First-principles data

Q: What does DFT-r2SCAN give for InAlTeO6 [P312]?
A: The unit cell volume is 99.45 Å³ and the number of formula units Z is 1.

Q: What does rVV10 give for U2ReAl3 [P63/mmc]?
A: The unit cell volume (12 atoms) is 225.6 Å³.

Task: estimate the PET-MAD-S 1.6 (machine-learned potential) result for TaNb3Si3Ge [Pm] (remark: doubtful: it relaxed to a cell whose proportions differ from the given one's by over 8%).
Answer: cell volume 130.8 Å³ and number of atoms in the cell 8

Q: What does DFT-r2SCAN give for LaInO3 [Imma]?
A: The cell volume V is 282.6 Å³ and the number of formula units Z is 4.

Task: estimate the DFT-PBEsol result for MgScAlTe4 [I-4].
Answer: unit cell volume (Z = 2) 464.6 Å³

Task: estimate the RPBE result for TiC [P63mc].
Answer: unit cell volume (Z = 4) 97.74 Å³

Q: What does PET-OMAD-S+D3(BJ) (machine-learned potential) give for wurtzite GaN [P63mc]?
A: The volume of the conventional unit cell (4 atoms) is 44.74 Å³.

Task: estimate the DFT-r2SCAN result for TiW3 [Fm-3m].
Answer: unit cell volume 252.3 Å³ and number of atoms in the cell 16

Task: estimate the BEEF-vdW result for NaAlGe [P4/nmm].
Answer: conventional cell volume 129.8 Å³ and number of atoms in the cell 6

Task: estimate the HSE06+D3 result for InSnI3 [R-3].
Answer: unit-cell volume (hexagonal axes) 1264 Å³, number of formula units Z 6 and volume per atom 42.12 Å³

Q: What does DFT-HSE06 give for Nb2MoO6 [P2_1/m]?
A: The volume of the unit cell (Z = 4) is 400.0 Å³.

Q: What does DFT (LDA) give for BaCaF2 [R-3m]?
A: The conventional cell volume (hexagonal axes) is 295.4 Å³ and the number of formula units Z is 3.